Calculations on BaZnSi2 (Pnma) with DFT (r2SCAN) yield a Ba 5p PDOS per atom integrated over occupied states of 6.0, an occupied Ba 5p band centre relative to EF of -13.59 eV, a Zn 3d PDOS per atom integrated over occupied states of 10, an occupied Zn 3d band centre relative to EF of -7.78 eV, a Si 3p PDOS per atom integrated over occupied states of 3.5 and an occupied Si 3p band centre relative to EF of -3.23 eV.

Calculations on Sc4La2Si3O2 (I4/mmm) with DFT (r2SCAN) yield a formation energy of -1.72 eV per atom.

With r2SCAN+SOC, we obtain for half-Heusler LuNiSb (F-43m) (remark: The undoped crystal's own electrons and holes change the coefficient by 10 μV/K or more up to 10¹⁸ per cm³ at 300 K, up to 10¹⁹ at 600 K and up to 10²⁰ at 900 K, and the second set's often at heavier doping and lower temperature too. Those values hang on the gap, and on giving electrons and holes the same relaxation time. HSE06 gives these bands a gap of 0.31 eV) a 300 K thermoelectric power (TEP) without doping of 130 μV/K, a 600 K thermoelectric power (TEP) without doping of 64 μV/K and a 900 K thermoelectric power (TEP) without doping of 34 μV/K.

Calculations on In7Ni4Ca3 (C2/m) with DFT (r2SCAN) yield a formation energy of -0.33 eV per atom.